DFT results

crystal  space group  system  functional  remark  result
CaTaIr  P4/nmm, tetragonal  -  DFT-r2SCAN  -  wavelength (dip in reflectance) 410 nm; reflectance (dip in reflectance) 31 %
h-BN  P63/mmc  Al on B's site next to Al on B's site  DFT-HSE06  Al_B–Al_B(0) has rearranged away from the named sites; Al_B–Al_B(-1) has rearranged away from the named sites  transition level above valence band (0/-1) 4.44 eV; transition level below conduction band (0/-1) 1.11 eV
LuY15O24  C2, monoclinic  -  DFT-r2SCAN  -  mean Bader charge (Lu) 2.18 e; mean Bader charge (Y) 2.21 e; mean Bader charge (O) -1.47 e
orthorhombic V2B3(010)/tetragonal Sr3SiO5(101) interface  -  -  r²SCAN+rVV10 with HSE06 band edges  this method failed a lab check: a barrier's change between two metals on one substrate  electron barrier 1.85 eV; hole barrier 3.77 eV
Mo2O4(P2O7)  Pc, monoclinic  temperature: 300  r²SCAN+U  -  lattice thermal conductivity along c at 300 K by the Boltzmann equation in r2SCAN+U 1.56 W/(m K)
TiVB3  Cmcm, orthorhombic  -  DFT-r2SCAN  -  plasma frequency 3.22 eV; rms Fermi velocity 4.81 ×10⁵ m/s; resistivity times mean free path 24.5 ×10⁻¹⁶ Ω m²; lowest plasma frequency 3.05 eV; highest plasma frequency 3.41 eV; resistivity times mean free path along best axis 21.1 ×10⁻¹⁶ Ω m²
MgZn7SSe7  P3m1, trigonal  -  DFT-PBEsol  without LO-TO splitting  highest zone-center phonon frequency 335 cm⁻¹
Y2Pt4CuGe3  P-4m2  -  DFT-r2SCAN  -  reflectance (450 nm) 41 %; reflectance (550 nm) 45 %; reflectance (633 nm) 53 %; reflectance (650 nm) 54 %
Y2ZrIr4Ge3  P-4m2, tetragonal  -  DFT-r2SCAN  -  states at the Fermi level per eV per atom of its element (Y 4d) 0.48; states at the Fermi level per eV per atom of its element (Zr 4d) 0.60; states at the Fermi level per eV per atom of its element (Ir 5d) 0.30; states at the Fermi level per eV per atom of its element (Ge 4s) 0.033; states at the Fermi level per eV per atom of its element (Ge 4p) 0.27
Li2IBr·2H2O  Pmm2, orthorhombic  -  r²SCAN+rVV10  -  energy above hull 9 meV/atom; cohesive energy 3.42 eV/atom; density 3.08 g/cm³; formation energy with spin-orbit coupling -1.291 eV/atom
GeNb3O6  P63/mcm, hexagonal  -  DFT-r2SCAN  -  plasma frequency 2.10 eV; rms Fermi velocity 2.92 ×10⁵ m/s; resistivity times mean free path 36.8 ×10⁻¹⁶ Ω m²; lowest plasma frequency 0.33 eV; highest plasma frequency 2.56 eV; resistivity times mean free path along best axis 24.9 ×10⁻¹⁶ Ω m²
YNp2O6  P-1, triclinic  -  r²SCAN+U  -  energy above hull 19 meV/atom; density 9.35 g/cm³